MACE-MPA-0 (machine-learned potential) run on cubic Cs2CuIrCl6 (space group Fm-3m) finished: cell volume = 1032 Å³, number of formula units Z = 4, volume per atom = 25.80 Å³